Computed values

In₁₇Sr₂ [R3̄m, rhombohedral] by r2SCAN -> unscreened free-electron (Drude) plasma energy 4.42 eV, lowest plasmon energy 11.08 eV, plasmonic quality factor −ε1/ε2 at 633 nm 1.3, solar absorptance of an opaque sample 18 %, visible light transmittance of a 10 nm film 18 %, spectral extent of optical hyperbolicity 0.00 eV
ordered Sr₀.₅Ca₀.₅ZrO₃ [Cmmm, orthorhombic], positive charge carriers (holes) by HSE06 with spin–orbit coupling -> thermopower at 600 K for a doping level of 1e+18 cm⁻³ 745 uV/K, thermopower at 600 K for a doping level of 1e+19 cm⁻³ 547 uV/K, thermopower at 600 K for a doping level of 1e+20 cm⁻³ 354 uV/K, thermopower at 600 K for a doping level of 1e+21 cm⁻³ 187 uV/K
MnVF7 [C2/m] by r2SCAN+U -> bulk modulus 27 GPa
Ag₄O₃ [C2/c, monoclinic] by r2SCAN -> DOS at the Fermi level 0.20 per eV per atom
Sn₃TiSSe₇ [P3m1, trigonal], ε_biax = -0.75% in the (0001) plane by HSE06+D3 -> strain perpendicular to the (0001) plane 0.470 %
1:2 ordered perovskite Nb₂MgBa₃O₉, Tb incorporated on the Ba sublattice (Tb_Ba), 1a position (0, 0, 0), optimal growth conditions for forming this defect by r2SCAN with HSE06 band edges (remark: further charges may be stable) -> formation energy E_f of the defect with charge +1 for a Fermi level at the top of the valence band -2.51 eV
AuCuSbTe [R3̄m, rhombohedral] by r2SCAN -> unscreened free-electron (Drude) plasma energy 4.50 eV, unscreened plasma energy (minimum over polarisation directions) 4.22 eV, lowest plasmon energy 3.06 eV, energy width of the transparent range above the plasmon 0.00 eV, plasmonic quality factor −ε1/ε2 at 633 nm 0.94, solar absorptance of an opaque sample 32 %
U₂CdRb₂Te₆ [C2/m, monoclinic] by r2SCAN+rVV10 -> separation of the two highest valence bands in the VBM spin channel 0.00 eV
ordered In₀.₇₅Al₀.₂₅Sb [I4̄2m, tetragonal] by r2SCAN -> phonon-induced slope of Eg(T) at 300 K without thermal expansion -0.22 meV/K, electron-phonon zero-point renormalization of the band gap (fixed lattice) -20 meV, phonon-induced band gap shift at 300 K (fixed lattice, including zero-point motion) -73 meV
C5H5CoN5O3 [P-1] by r2SCAN+rVV10 -> G-modulus 13.2 GPa, Young's modulus of elasticity 34.5 GPa, ν 0.31, D_calc 2.23 g/cc, bulk modulus under hydrostatic loading 21.7 GPa, Ranganathan–Ostoja-Starzewski anisotropy index 5.3
C₁₂H₈AgAsF₆N₄S [P1̄, triclinic] by r2SCAN+rVV10 -> Bader partial charge averaged over F sites -0.71 e
SnK₄Sb₂F₁₄ [P1̄, triclinic] by r2SCAN -> effective hole mass along a direction tilted 21° from the c axis 12 m0, effective mass of holes in a direction inclined at 24° to [111] 16 m0
NbRbFr₂Te₄(100) [I4̄2m, tetragonal], 13.8 Å slab by r2SCAN+SOC (remark: doubtful: it includes the strain energy of another functional's geometry) -> surface energy γ 0.15 J m-2
Pt₂YCa [P4/mmm, tetragonal] by r2SCAN -> intraband plasma frequency Ωp 6.1 eV, RMS Fermi speed 0.87 ×10⁶ m/s, N_↑(EF) + N_↓(EF) 0.40 per eV per atom, electron–phonon coupling constant λ 0.21, transport e-ph coupling strength (λtr) 0.23, energy below which phonons contribute 50% of the transport coupling constant λtr 7.7 meV
GaHfGe [Cmcm, orthorhombic] by r2SCAN -> average volume per atom 17.6 Å³/atom
Hf3Pt3Sb4 [I-43d] by r2SCAN -> magnetization M 0.00 Bohr magnetons per atom
AgCuSc₂ [P4/mmm, tetragonal] by r2SCAN -> Vzz(Sc) 0.10 ×10²¹ V/m², Sc quadrupolar asymmetry parameter ηQ 0.00, absolute value of eQV_zz/h at the scandium nucleus 0.514 MHz, max. NQR freq. (Sc) 0.110 MHz, Vzz(Cu) 0.75 ×10²¹ V/m², Cu quadrupolar asymmetry parameter ηQ 0.00
Mg₂SrBa₂Sb₄ [C2/m, monoclinic] by PBEsol -> shear modulus (VRH average) 20.20 GPa, Hill-averaged Young's modulus 50.66 GPa, Poisson's ratio (Voigt–Reuss–Hill average) 0.254, polycrystalline longitudinal elastic wave velocity vl 3.483 km s⁻¹, transverse wave speed cT in a polycrystalline solid 2.000 km s⁻¹, Debye temperature derived from elastic moduli 206.6 K
Sn₄Ni₂La₃ [C2/m, monoclinic] by r2SCAN -> DOS at the Fermi level 0.55 per eV per atom
Ru₃WSi₄ [R3, rhombohedral] by HISS (remark: without LO-TO splitting) -> highest Γ-point phonon frequency 463 cm^-1
Ga₂AgSc [Pnma, orthorhombic] by r2SCAN -> real permittivity ε′ at 633 nm 4.9, imaginary permittivity ε″ at 633 nm 31
ordered Cd₀.₂Zn₀.₈Se₀.₄Te₀.₆ [R3m, rhombohedral] by PBEsol -> average volume per atom 26.8 Å³/atom
Ga₂ZnTeS₃ [P1, triclinic] by r2SCAN -> average volume per atom 23.5 Å³/atom
CdPbSe₂ [P3m1, trigonal], pressure: 2 GPa by HSE06 -> calculated energy gap 1.44 eV
six-layer hexagonal RuBaO₃, Sr incorporated on the Ba sublattice (Sr_Ba) (site 1 of 2), on 1 of 6 sublattice sites by HSE06 -> substitution energy 0.09 eV
ScRb₃O₃ [C2/m, monoclinic] by r2SCAN -> Vzz(Sc) 5.88 ×10²¹ V/m², Sc quadrupolar asymmetry parameter ηQ 0.35, absolute value of eQV_zz/h at the scandium nucleus 31.3 MHz, max. NQR freq. (Sc) 6.61 MHz
ZnRhLa₂ [P2₁/m, monoclinic] by r2SCAN -> reflectance dip wavelength 530 nm, reflectance R(λ_dip) 48 %
PtY₈Sb₃Te₄ [R3̄m, rhombohedral] by r2SCAN+rVV10 -> Y 4d orbital occupancy per atom 2.1, EF-referenced center of mass of the occupied Y 4d partial DOS -2.91 eV, Pt 5d orbital occupancy per atom 8.9, EF-referenced center of mass of the occupied Pt 5d partial DOS -3.62 eV, Sb 5s orbital occupancy per atom 1.5, EF-referenced center of mass of the occupied Sb 5s partial DOS -9.76 eV
MgSi(BO3)2 [R-3], (10-17) surface by r2SCAN -> surface energy γ 1.10 J m-2
InYCa [P6₃/mmc, hexagonal] by r2SCAN -> D_calc 4.63 g/cc, formation energy with respect to competing phases -9 meV atom⁻¹, atomization energy per atom 3.38 eV atom⁻¹, density of states at the Fermi energy 0.15 per eV per atom
La₂TeS₂ [Immm, orthorhombic] by r2SCAN+rVV10 -> effective electron mass in the a direction 0.40 m0, electron effective mass along c 1.1 m0, electron effective mass along [010] 2.2 m0
Bi₂GeO₅ [Cmc2₁, orthorhombic], +2% biaxial strain in (100), no Poisson relaxation by r2SCAN -> directionally averaged hole effective mass (harmonic mean) 1.505 m0, elastic strain energy 4.082 meV atom⁻¹, mean in-plane normal stress in the tension-positive convention 2.437 GPa